When Ni3Ag6In2 (space group C2/m) is calculated with HSE12s+SOC, the volume of the conventional unit cell is 355.5 Å³ and the number of formula units Z is 2. When YNiAu4 (space group F-43m) is calculated with SevenNet-l3i5 (machine-learned potential), the volume of the conventional unit cell (Z = 4) is 468.6 Å³ and the volume per atom is 19.52 Å³. When CeNiPtGe2 (space group P21/m) is calculated with DFT (r2SCAN), the volume of the conventional unit cell is 179.7 Å³, the number of formula units Z is 2 and the volume per atom is 17.97 Å³. We ran DFT (r2SCAN) on ZnB2C2 (space group #58) and found that its volume of the conventional unit cell is 92.00 Å³ and its number of atoms in the cell is 10. When In4AlSb2P3 (space group #8) is calculated with DFT-LDA, the volume of the conventional unit cell is 539.5 Å³ and the number of atoms in the cell is 20. We ran DFT-LDA on V2ZnHg3Ga2 (space group Fmmm) and found that its volume of the conventional unit cell is 504.1 Å³, its number of formula units Z is 4 and its volume per atom is 15.75 Å³. We ran DFT (PBE) on RuCoPtSi6 (space group #44) and found that its volume of the conventional unit cell (Z = 2) is 261.0 Å³. When C13H10ClNO3S (space group #2) is calculated with r²SCAN+rVV10, the volume of the conventional unit cell is 596.8 Å³ and the number of atoms in the cell is 58. We ran PET-MAD-S 1.6 (machine-learned potential) on Cd2ZnSeTe2 (space group Cm) and found that its volume of the conventional unit cell (12 atoms) is 368.2 Å³. When NiCu (space group #62) is calculated with MACE-MPA-0 (machine-learned potential), the volume of the conventional unit cell is 182.1 Å³ and the number of formula units Z is 8. We ran SevenNet-0 (machine-learned potential) on InTlF6 (space group #148) and found that its volume of the conventional unit cell (hexagonal axes) is 399.0 Å³ and its number of atoms in the cell is 24. When Li3Mg3AlP4 (space group #216) is calculated with r²SCANh, the volume of the conventional unit cell is 1666 Å³ and the number of atoms in the cell is 88. When PtGeS (space group #29) is calculated with PET-MAD-S 1.6 (machine-learned potential), the volume of the conventional unit cell (Z = 4) is 206.9 Å³ and the volume per atom is 17.24 Å³. When SiSe2 (space group #20) is calculated with PET-OMat-S (machine-learned potential), the volume of the conventional unit cell is 717.8 Å³ and the number of formula units Z is 8. When CuCd2GaS4 (space group #121) is calculated with DFT (r2SCAN), the volume of the conventional unit cell is 348.3 Å³, the number of formula units Z is 2 and the volume per atom is 21.77 Å³. When AuPdIn (space group C2/m) is calculated with SG4, the volume of the conventional unit cell (12 atoms) is 205.7 Å³ and the volume per atom is 17.14 Å³.